Calculated properties

When Cr8Co in I4/mmm is calculated with PBEsol+DMFT, the Sommerfeld constant is 56.853 mJ/(mol K²).
We ran PBEsol+DMFT on tetragonal Fe3Mn in I4/mmm and found that its Sommerfeld constant is 30.880 mJ/(mol K²).
When cubic Al3Ru in Pm-3n is calculated with PBEsol+DMFT, the Sommerfeld constant is 3.576 mJ/(mol K²).
We ran PBEsol+DMFT on hexagonal Nb2Ta3CN4 in P-6m2 and found that its Sommerfeld constant is 5.68 mJ/(mol K²).
We ran PBEsol+DMFT on orthorhombic Cd6Fe in Cmcm and found that its Sommerfeld constant is 52.395 mJ/(mol K²).
When Hf2NbIn in P4/mmm is calculated with PBEsol+DMFT, the Sommerfeld constant is 8.672 mJ/(mol K²).
We ran PBEsol+DMFT on tetragonal Al4Mo2Sc in I4/mmm and found that its Sommerfeld constant is 9.100 mJ/(mol K²).
We ran PBEsol+DMFT on tetragonal AlNi8 in I4/mmm and found that its Sommerfeld constant is 80.874 mJ/(mol K²).
When tetragonal CoLuPO in P4/nmm (biaxial ε∥ = -0.75%, (001) plane) is calculated with PBEsol+DMFT, the Sommerfeld constant is 9.912 mJ/(mol K²).
When tetragonal AlNi2RuC in P4/mmm is calculated with PBEsol+DMFT, the Sommerfeld constant is 6.420 mJ/(mol K²).
We ran PBEsol+DMFT on cubic Ru3Si in Fm-3m and found that its Sommerfeld constant is 28.512 mJ/(mol K²).
We ran PBEsol+DMFT on L12 AlNi3 (biaxial ε∥ = +3.6%, (110) plane) and found that its Sommerfeld constant is 23.020 mJ/(mol K²). Experimentally, unstrained AlNi3 (Cu3Au type, Pm-3m) has a Sommerfeld coefficient of 10.74 ×10⁻⁴ k_B/K per atom (zero field, fit with spin-fluctuation term, low-temperature heat capacity).
We ran PBEsol+DMFT on tetragonal Au2AgCuBa4O8 in I4/mmm (at a pressure of 2.5 GPa) and found that its Sommerfeld constant is 30.06 mJ/(mol K²).
When orthorhombic HgZn2Co3Zr3 in Amm2 is calculated with PBEsol+DMFT, the Sommerfeld constant is 22.167 mJ/(mol K²).
When A15 Nb3Al in Pm-3n (at 3 GPa) is calculated with PBEsol+DMFT, the Sommerfeld constant is 19.904 mJ/(mol K²). As measured, Nb3Al (A15, Pm-3n) at ambient pressure has a Sommerfeld coefficient of 30 mJ/(mol K²) (unirradiated, derived from upper critical field slope, Hc2 slope and resistivity).
We ran PBEsol+DMFT on monoclinic RuMgO4F in C2/m and found that its Sommerfeld constant is 15.932 mJ/(mol K²).
We ran PBEsol+DMFT on tetragonal Ru2CaAs2 in I4/mmm and found that its Sommerfeld constant is 3.705 mJ/(mol K²).
When tetragonal PdPt2Ni2Ru in P4mm is calculated with PBEsol+DMFT, the Sommerfeld constant is 25.674 mJ/(mol K²).
When tetragonal ordered Sr0.5Ca0.5Co2N2 in I422 is calculated with PBEsol+DMFT, the Sommerfeld constant is 2.775 mJ/(mol K²).
We ran PBEsol+DMFT on hexagonal RuZr6Si2 in P-62m and found that its Sommerfeld constant is 24.687 mJ/(mol K²).
We ran PBEsol+DMFT on trigonal V2Mo3HfN6 in P3m1 and found that its Sommerfeld constant is 21.04 mJ/(mol K²).
We ran PBEsol+DMFT on WPd2Ag in P4/mmm (-0.75% biaxial strain in the (001) plane) and found that its Sommerfeld constant is 4.848 mJ/(mol K²).
When orthorhombic CdLi2Co6Si3 in Cmmm (using the Co6Zn2CdSi3 cell parameters) is calculated with PBEsol+DMFT, the Sommerfeld constant is 23.40 mJ/(mol K²).
We ran PBEsol+DMFT on rhombohedral NiZn in R-3m and found that its Sommerfeld constant is 4.494 mJ/(mol K²).